Task: estimate the PET-OMat-S (machine-learned potential) result for K2Na3LiNi2O4 (space group C222).
Answer: unit-cell volume 386.8 Å³, number of formula units Z 2 and volume per atom 16.12 Å³

Task: estimate the GGA-PBEsol result for TiTaMoAl (space group Pmmm) (remark: doubtful: it relaxed to a cell whose proportions differ from the given one's by over 8%).
Answer: unit-cell volume 63.70 Å³, number of atoms in the cell 4 and volume per atom 15.92 Å³

Task: estimate the PET-OMAD-S (machine-learned potential) result for BaCaZn (space group C2/m).
Answer: unit-cell volume (12 atoms) 443.0 Å³

Q: What does r²SCAN give for Cs3LiGe4 (space group Pnma)?
A: The unit-cell volume is 1129 Å³, the number of formula units Z is 4 and the volume per atom is 35.28 Å³.

Q: What does r²SCAN give for Hf3TiN5 (space group Cmcm)?
A: The unit-cell volume (Z = 4) is 415.8 Å³.

Task: estimate the r2SCAN+D3(BJ) result for C22H12Te4 (space group P-1).
Answer: unit-cell volume (76 atoms) 970.2 Å³

Q: What does r2SCAN+rVV10 give for ZnC2H6 (space group P21/c)?
A: The unit-cell volume is 165.4 Å³ and the number of formula units Z is 2.

Q: What does r²SCAN give for Ta2AuZn (space group Cmm2)?
A: The unit-cell volume (8 atoms) is 134.2 Å³.